Calculated properties

I41/a SrWO4(001) on P31c Si3N4(10-10) by r2SCAN+rVV10 with HSE06 band edges => valence offset (film less substrate) -2.93 eV, conduction offset (film less substrate) -3.13 eV
film of monoclinic BiVO4(010) on Lu2O3(100) by r2SCAN+rVV10 with HSE06 band edges => valence offset (film less substrate) -0.141 eV, conduction offset (film less substrate) -2.72 eV
film of Se(10-10) on AgGaS2(110) by r2SCAN+rVV10 with HSE06 band edges => valence offset (film less substrate) 0.35 eV, conduction offset (film less substrate) -0.34 eV
I4/mmm Ba2HfS4(001) on P-1 Mg2V2O7(010) by r2SCAN+rVV10 with HSE06 band edges => valence offset (film less substrate) 2.88 eV, conduction offset (film less substrate) 0.284 eV